Simulation summary

Crystal, Space group, Theory, Energy distance from the lowest conduction band to the next [eV], Effective mass of a hole (m*h) [m_0], Hole DOS mass mdh [m_0], Hole effective density of states (Nv) at room temperature [per cm³], ΔE(VB1–VB2) [eV]
LaP5O14, P2_1/c, r²SCAN, 0.00, 25, 11, 8.9e+20, 0.00